compound, symmetry, system, functional, median speed of heat-carrying phonons along the lowest-κ direction [km s⁻¹], κ-weighted median phonon lifetime for transport along the least conductive direction [ps]
Gd2OSe2, Pnma, at 600 K, r²SCAN, 1.4, 12